First-principles data

| compound | symmetry | functional | magnetization [T] | spin polarization ratio at the Fermi level [%] |
|---|---|---|---|---|
| tetragonal FePd12Pt3 | No. 123 | r2SCAN | 0.42 | -42 |
| tetragonal V4FeNi15 | No. 123 | r2SCAN | 0.45 | 76 |